According to DFT-PBEsol, AgAu2RhO4 (C2/m, monoclinic) has a cell volume V (Z = 2) of 221.1 Å³.

At the rev-vdW-DF2 level, 4Hc-TaSe2 shows a cell volume V (12 atoms) of 262.4 Å³.

At the DFT-r2SCAN level, NaLi3Hg2O4 (C222, orthorhombic) shows a cell volume V (20 atoms) of 314.6 Å³ and a volume per atom of 15.73 Å³.

According to DFT-PBEsol, YIrPtSi2 (P4/nmm, tetragonal) has a cell volume V (10 atoms) of 165.4 Å³.

At the MACE-MPA-0 (machine-learned potential) level, CuInSb (Fmmm, orthorhombic) shows a cell volume V of 513.7 Å³ and a number of formula units Z of 8.

At the DFT-r2SCAN level, ordered Sn0.5Ge0.5Te (Cm, monoclinic) shows a cell volume V of 244.2 Å³, a number of atoms in the cell of 8 and a volume per atom of 30.52 Å³.

According to r2SCAN+rVV10, SiSF8 (P21/m, monoclinic) has a cell volume V of 264.4 Å³ and a number of formula units Z of 2.

At the DFT-PBEsol level, InGa (Pm-3m, cubic) shows a cell volume V of 43.94 Å³ and a number of formula units Z of 1.

At the DFT-r2SCAN level, TaNb2Mo9 (Immm, orthorhombic) shows a cell volume V (Z = 2) of 386.8 Å³.

At the DFT-r2SCAN level, WMo2B3 (Cmcm, orthorhombic) shows a cell volume V of 247.4 Å³ and a number of formula units Z of 4.

At the DFT-r2SCAN level, Sr2Au3Zn2 (Cmcm, orthorhombic) shows a cell volume V of 648.5 Å³ and a number of atoms in the cell of 28.

At the DFT-HSE06 level, Cu2Al3 (P-3m1) shows a cell volume V of 73.95 Å³ and a number of atoms in the cell of 5.

At the DFT-HSE06 level, YCd2 (P6/mmm, hexagonal) shows a cell volume V of 74.10 Å³, a number of atoms in the cell of 3 and a volume per atom of 24.70 Å³.

At the DFT-PBE level, Pd3Ni3Zn2N2 (P4mm, tetragonal) shows a cell volume V (Z = 1) of 124.8 Å³.

At the r2SCAN+rVV10 level, Bi3Ga5O12 (C2/c, monoclinic) shows a cell volume V (80 atoms) of 1008 Å³.

At the DFT-HSE06 level, RhSn2 (I4/mcm, tetragonal) shows a cell volume V of 232.9 Å³, a number of atoms in the cell of 12 and a volume per atom of 19.41 Å³.

At the DFT-PBEsol level, Pd7Se2 (P21/c) shows a cell volume V (18 atoms) of 275.6 Å³.

According to MN15, MgSc2HfO6 (R3, rhombohedral) has a cell volume V (hexagonal axes, 30 atoms) of 345.5 Å³.

According to DFT-r2SCAN, RbLiMnO2 (I-4m2, tetragonal) has a cell volume V of 148.0 Å³ and a number of formula units Z of 2.

According to DFT-r2SCAN, Mg15OsSi16O48 (Cm, monoclinic) has a cell volume V of 1317 Å³ and a number of formula units Z of 2.

At the rev-vdW-DF2 level, YbGePCl (R3m, rhombohedral) shows a cell volume V (hexagonal axes, Z = 3) of 286.4 Å³ and a volume per atom of 23.87 Å³.

According to DFT (LDA), ScTaO4 (P-4m2, tetragonal) has a cell volume V of 60.29 Å³ and a number of formula units Z of 1.

According to DFT-PBEsol, Hf2Pt3 (Cmcm, orthorhombic) has a cell volume V (20 atoms) of 343.5 Å³.

At the DFT-r2SCAN level, CoOs3Si4 (R3) shows a cell volume V (hexagonal axes, Z = 3) of 307.9 Å³.

At the DFT-r2SCAN level, BaZn (Pm-3m, cubic) shows a cell volume V of 67.63 Å³ and a number of formula units Z of 1.

At the DFT-r2SCAN level, PaPtGa (F-43m, cubic) shows a cell volume V of 271.2 Å³ and a number of atoms in the cell of 12.

According to HSE06+D3, CsCrO3F (Cc, monoclinic) has a cell volume V of 461.0 Å³ and a number of atoms in the cell of 24.

At the DFT-r2SCAN level, Na3BiMg2O6 (C2/m, monoclinic) shows a cell volume V (24 atoms) of 276.0 Å³ and a volume per atom of 11.50 Å³.

According to rVV10, D03 Fe3Ga (Fm-3m) has a cell volume V (Z = 4) of 192.6 Å³.

At the DFT (LDA) level, SrCaSSe (R3m) shows a cell volume V (hexagonal axes) of 303.3 Å³ and a number of atoms in the cell of 12.

According to DFT-PBEsol, Y7Co5Ni12 (P-3m1, trigonal) has a cell volume V (24 atoms) of 341.0 Å³ and a volume per atom of 14.21 Å³.

At the DFT-HSE06 level, IrRhCdGa (F-43m, cubic) shows a cell volume V (16 atoms) of 239.0 Å³.